Simulation summary

| Crystal | Symmetry | Functional | Remark | Result |
|---|---|---|---|---|
| Na4PmTb3S8 | R-3m | hybrid DFT (HSE06) | 4f levels left out | calculated bandgap energy 3.1 eV |
| Nb2P4O15 | P21 | r²SCAN shifted to the HSE06 gap | - | 589 nm index of refraction with vibration direction approximately normal to (100) 1.68; n (λ = 589 nm, E at 7° to c) 1.73; n (E ∥ b, λ = 589 nm) 1.74 |
| hexagonal Si₃N₄ (10-10)/Bi₂Te₂S (0001) interface | - | r²SCAN+rVV10 with HSE06 band edges | - | VBO (Si₃N₄ relative to Bi₂Te₂S) -1.21 eV |
| monolayer MoSSe (S side down) on Tl(0001) | - | r²SCAN+rVV10 | - | unrelaxed interfacial cleavage energy 0.515 J m-2; vertical distance between the monolayer and the surface 3.038 Å; contact work function 3.582 eV; vacuum level (VL) shift due to the added sheet 0.310 eV |